chalcopyrite In0.5Al0.5As; r2SCAN+rVV10; mean coefficient of linear thermal expansion at 100 K: 1.5 10⁻⁶/K; mean coefficient of linear thermal expansion at 200 K: 4.0 10⁻⁶/K; mean coefficient of linear thermal expansion at room temperature: 4.8 10⁻⁶/K; mean coefficient of linear thermal expansion at 400 K: 5.2 10⁻⁶/K; mean coefficient of linear thermal expansion at 500 K: 5.4 10⁻⁶/K; mean coefficient of linear thermal expansion at 700 K: 5.5 10⁻⁶/K
BaLu2O4 (Pnma); DFT (r2SCAN); mean coefficient of linear thermal expansion at 100 K: 4.8 10⁻⁶/K; mean coefficient of linear thermal expansion at 200 K: 7.9 10⁻⁶/K; mean coefficient of linear thermal expansion at room temperature: 9.1 10⁻⁶/K; mean coefficient of linear thermal expansion at 400 K: 9.7 10⁻⁶/K; mean coefficient of linear thermal expansion at 500 K: 10.0 10⁻⁶/K; mean coefficient of linear thermal expansion at 700 K: 10.3 10⁻⁶/K
BaHf(BO3)2 (R-3c); DFT (r2SCAN); mean coefficient of linear thermal expansion at 100 K: 2.3 10⁻⁶/K; mean coefficient of linear thermal expansion at 200 K: 3.9 10⁻⁶/K; mean coefficient of linear thermal expansion at room temperature: 4.7 10⁻⁶/K; mean coefficient of linear thermal expansion at 400 K: 5.2 10⁻⁶/K; mean coefficient of linear thermal expansion at 500 K: 5.5 10⁻⁶/K; mean coefficient of linear thermal expansion at 700 K: 5.9 10⁻⁶/K
CuAu-ordered Ga0.5Al0.5N (P-4m2); DFT (r2SCAN); mean coefficient of linear thermal expansion at 200 K: 2.0 10⁻⁶/K; mean coefficient of linear thermal expansion at room temperature: 3.4 10⁻⁶/K; mean coefficient of linear thermal expansion at 400 K: 4.3 10⁻⁶/K; mean coefficient of linear thermal expansion at 500 K: 4.9 10⁻⁶/K; mean coefficient of linear thermal expansion at 700 K: 5.4 10⁻⁶/K; mean coefficient of linear thermal expansion at 1000 K: 5.8 10⁻⁶/K